DFT results

Formula & Symmetry & Functional & Remark & Result \\
\hline
Mg2Pd3Zn & P4/mmm, tetragonal & SevenNet-0 (machine-learned potential) & doubtful: it relaxed to a cell whose proportions differ from the given one's by over 8% & volume of the unit cell 93.78 Å³; number of formula units Z 1 \\
ZnPS3 & P-1, triclinic & HSE06+D3 & - & volume of the unit cell 215.1 Å³; number of atoms in the cell 10; volume per atom 21.51 Å³ \\
Sr4Sb2S & I4/mmm, tetragonal & SevenNet-l3i5 (machine-learned potential) & - & volume of the unit cell 516.5 Å³; number of formula units Z 2 \\
MnNiRhIn & F-43m & r2SCAN & - & volume of the unit cell (Z = 4) 234.2 Å³; volume per atom 14.64 Å³ \\
In2BPAs2 & I-4m2, tetragonal & PET-OMat-S+D3(BJ) (machine-learned potential) & - & volume of the unit cell 264.3 Å³; number of atoms in the cell 12; volume per atom 22.02 Å³ \\
Ni2TeO6 & P312, trigonal & r2SCAN & - & volume of the unit cell (9 atoms) 108.4 Å³; volume per atom 12.04 Å³ \\
vacancy-ordered double perovskite Cs2ZrI6 & - & PBE & - & volume of the unit cell (Z = 4) 1737 Å³; volume per atom 48.24 Å³ \\
NaScW2O8 & I-4, tetragonal & PBE & - & volume of the unit cell 290.3 Å³; number of atoms in the cell 24 \\